First-principles data

rock-salt cadmium monosulfide by SCAN+rVV10 -> volume of the unit cell 160.3 Å³, number of formula units Z 4, volume per atom 20.03 Å³
vanadium(IV) selenide (P-3m1, No. 164) by GGA-PBE -> conventional cell volume (3 atoms) 68.19 Å³
KRh$_{2}$P$_{2}$ (I4/mmm, No. 139) by vdW-DF3-opt2 -> unit cell volume 195.3 Å³, number of formula units Z 2
europium thioaluminate (Cccm, No. 66) by r²SCAN -> cell volume (28 atoms) 644.6 Å³
Ag$_{2}$ICl$_{4}$ (C2/m, No. 12) by r2SCAN+rVV10 -> cell volume V (28 atoms) 770.0 Å³, volume per atom 27.50 Å³
YTlSe$_{2}$ (P6$_{3}$/mmc, No. 194) by PET-OMat-S (machine-learned potential) -> volume of the unit cell 236.1 Å³, number of formula units Z 2, volume per atom 29.52 Å³
auricupride (AuCu$_{3}$) by r²SCAN -> volume of the unit cell 52.84 Å³, number of formula units Z 1
Pb$_{5}$TeO$_{8}$ (P2$_{1}$/c, No. 14) by HSE -> cell volume V 994.0 Å³, number of atoms in the cell 56